DFT results

Calculations on orthorhombic CaCdPt2Sr (Pnma, #62) with r²SCAN yield a resistivity at 300 K of a square wire 8 nm wide in r2SCAN of 49.6 μΩ cm.